Computed values

Al2 As4 Eu3 (C2/c, no. 15)
functional: r2SCAN+rVV10
As 4p PDOS per atom integrated over occupied states: 3.9
occupied As 4p band centre relative to E_F: -3.24 eV

Ag3 C2 O6 (P-1, no. 2)
functional: r2SCAN+rVV10
hole effective mass m_h* normal to the (001) plane: 0.65 m₀
[110] hole mass: 4.0 m₀

C3 Ca3 N3 Rh1 (P63/m, no. 176)
functional: DFT (r2SCAN)
average volume per atom: 16.1 Å3/atom

F14 In3 K5 (P4/mnc, no. 128)
functional: DFT (r2SCAN)
energy spacing of the two uppermost valence bands: 0.00 eV

Mo5 Nb6 Ti1 (Cmmm, no. 65)
functional: DFT (r2SCAN)
average Ti Bader charge: 0.98 e
average Nb Bader charge: 0.42 e
average Mo Bader charge: -0.69 e

bobjonesite (VO(SO4)·3H2O)
functional: hybrid DFT (HSE06)
largest absolute integrated magnetization in any V atomic sphere: 0.72 μ_B
largest absolute integrated magnetization in any O atomic sphere: 0.12 μ_B

Si1 Te4 Zn2 (I-42m, no. 121)
functional: DFT-PBEsol
remark: without LO-TO splitting
highest Γ-point phonon frequency: 352 cm^-1

Cd2 Pt1 (Fm-3m, no. 225)
functional: DFT (r2SCAN)
density of states N(E) averaged over approximately E_F ± 0.2 eV: 0.290 states/eV per atom
Fermi velocity averaged over the Fermi surface: 11.20 10⁵ m/s

F4 Na2 Np1 O2 (C2/m, no. 12)
functional: r2SCAN shifted to the HSE06 gap
refractive index for 589 nm light polarised at an angle of 33° to the a-axis: 1.50
n (E ∥ b, λ = 589 nm): 1.59
n (λ = 589 nm, E at 50° to c): 1.73

Al2 As1 Ga1 In1 Sb3 (Pm, no. 6)
functional: PET-OMat-S (machine-learned potential)
remark: without LO-TO splitting
highest Γ-point phonon frequency: 321 cm^-1

Al1 O6 Sc3 (Cmc21, no. 36)
functional: DFT (r2SCAN)
elastic constant C11: 355 GPa
elastic constant C12: 79.7 GPa
elastic constant C13: 102 GPa
elastic constant C22: 293 GPa
elastic constant C23: 98.4 GPa
elastic constant C33: 399 GPa

Se5 V1 (Cmcm, no. 63)
functional: r2SCAN+rVV10
average vibrational frequency of the vanadium atoms: 259 cm^-1
average vibrational frequency of the selenium atoms: 142 cm^-1

cinnabar-type HgSe (P3221), As on Se's site
functional: r2SCAN+rVV10 with HSE06 band edges
remark: further charges may be stable
zero-phonon energy for electron capture at a centre of charge 0: 1.00 eV
reorganisation energy λ for electron capture by a centre of charge 0: 0.27 eV
average phonon energy for electron capture in charge state 0: 12 meV
lower-bound estimate of the Huang–Rhys parameter S for electron trapping in charge state 0: 22.7
classical nonradiative multiphonon (NMP) barrier for electron capture in charge state 0: 0.49 eV
PL band maximum ħω_max for radiative capture of a CBM electron in charge state 0: 0.73 eV

Ag3 Sb1 Te3 (Pnma, no. 62)
functional: r2SCAN+D4
crystal density: 6.67 g/cm^3
decomposition energy ΔE_d (compound minus competing phases): 30 meV per atom

Al5 La1 Sc4 (P4/mmm, no. 123)
functional: DFT (r2SCAN)
Drude plasma energy ħΩ_p: 2.90 eV
r.m.s. Fermi speed: 3.94 ×10⁵ m/s
product of resistivity and mean free path: 24.5 ×10⁻¹⁶ Ω m²
ħω_p,min: 1.66 eV
Drude plasma energy (maximum over directions): 3.35 eV
resistivity–mean free path product along the best axis: 18.9 ×10⁻¹⁶ Ω m²

Co2Sb2Se5 (P2/m)
functional: r2SCAN+rVV10
crystal density: 6.50 g/cm^3
decomposition energy ΔE_d (compound minus competing phases): 44 meV per atom
cohesive energy (E_coh): 3.52 eV/atom
DOS(E_F): 0.19 per eV per atom

InBi (indium bismuthide) (P-6m2, no. 187), (11-20) surface plane, 12.0 Å film
functional: AM05
remark: doubtful: it includes the strain energy of another functional's geometry
surface energy γ: 0.45 J m⁻²

LiInI4 (lithium tetraiodoindate) (P21/c, no. 14)
functional: r2SCAN+rVV10
electron effective mass perpendicular to the bc plane: 0.87 m₀
m_e*[010]: 3.2 m₀
conduction-band effective mass along c: 4.3 m₀

F-43m ThNiSn(100) on I-4 BPO4(100)
functional: r2SCAN+rVV10
ideal work of separation (W_sep): 0.77 J m⁻²
minimum interfacial distance: 2.09 Å
interfacial dipole: -1.11 eV

RbC4N5 (P21/c), holes
functional: r2SCAN+SOC
remark: The holes are so heavy that they may hop rather than move in bands, which the calculation assumes
thermopower at 900 K for a doping level of 1e+18 cm⁻³: 807 uV/K
thermopower at 900 K for a doping level of 1e+19 cm⁻³: 608 uV/K
thermopower at 900 K for a doping level of 1e+20 cm⁻³: 410 uV/K
thermopower at 900 K for a doping level of 1e+21 cm⁻³: 209 uV/K

NpCr2Si2C (P4/mmm)
functional: DFT (r2SCAN)
reflectivity (450 nm): 46 %
reflectivity (550 nm): 49 %
reflectivity (633 nm): 47 %
reflectivity (650 nm): 48 %

Mg(BF4)2 (magnesium tetrafluoroborate) (C2/m, no. 12)
functional: r2SCAN+rVV10
energy above the convex hull: 0.0 meV per atom
cohesive energy (E_coh): 5.27 eV/atom
crystal density: 2.71 g/cm^3

CuMoO4 (P21/c)
functional: DFT (r2SCAN)
electron density-of-states effective mass: 9.2 m₀
effective conduction band density of states (300 K): 7e+20 per cm³
energy separation to the next conduction band of the same spin: 0.00 eV
hole effective mass: 13 m₀
effective hole mass for density of states calculations: 12 m₀
valence-band effective DOS at room temperature: 1.1e+21 per cm³

Be7 Mg1 S5 Se3 (P3m1, no. 156)
functional: hybrid DFT (HSE06)
m_e*: 0.50 m₀

junction between InxAl1−xAs (x = 0.4375) and Al0.4375Ga0.5625As0.8125Sb0.1875 (substrate: InP(110))
functional: HSE06+SOC
conduction band discontinuity ΔE_c (positive if higher in Al0.4375Ga0.5625As0.8125Sb0.1875): -0.005 eV
valence band discontinuity ΔE_v (positive if higher in In0.4375Al0.5625As): -0.360 eV
theoretical energy gap of In0.4375Al0.5625As: 1.497 eV
theoretical energy gap of Al0.4375Ga0.5625As0.8125Sb0.1875: 1.132 eV

BaTa2O6 (barium metatantalate) (P-31m, no. 162), tantalum self-interstitial (Ta_i)
functional: hybrid DFT (HSE06)
(2+/1+) CTL above the VBM: 4.43 eV
(2+/1+) CTL below the CBM: 1.50 eV
(1+/0) CTL above the VBM: 4.73 eV
(1+/0) CTL below the CBM: 1.20 eV
(0/1-) CTL above the VBM: 4.83 eV
(0/1-) CTL below the CBM: 1.10 eV

Nb2Ru (P-3m1), at 8 GPa
functional: hybrid DFT (HSE06)
lowest zone-center optical phonon frequency (negative if imaginary): 191.5 cm^-1

WO3 (tungsten trioxide) (P21/c, no. 14), (001) surface plane, O-terminated, with WO2 beneath, from the bulk band edges
functional: DFT (r2SCAN)
valence band maximum below the vacuum level: 8.30 eV

ZrCr2CP (Cmcm)
functional: DFT (r2SCAN)
CIE 1976 lightness: 78
redness (a*): 0.00
yellowness (b*): 3
CIELAB chroma C*: 3

Hf3IrSi3 (C2/m)
functional: DFT (r2SCAN)
volume-normalized absorption cross section of a small nanosphere in water (400–700 nm): 12 μm²/μm³
volume-normalized absorption cross section of a small nanosphere in water (700–1350 nm): 5.2 μm²/μm³

Sr2AuGaS4 (C2/m), no spin
functional: DFT (r2SCAN)
E_form: -1.51 eV/atom

La3Pd4In7 (C2/m)
functional: DFT (r2SCAN)
average La Bader charge: 1.49 e
average Pd Bader charge: -1.06 e
average In Bader charge: -0.03 e